DFT results

We ran r²SCAN+D3(BJ)-ATM on Nb<sub>2</sub>N<sub>2</sub>SO (P-1) and found that its mixing energy relative to NbNO and NbNS in the P21/c structure is 54.85 meV/atom.